DFT results

## tetragonal cadmium diphosphide, Mn<sub>i</sub>
r²SCAN results
remark: with the framework broken
binding energy of one added Mn atom: -1.71 eV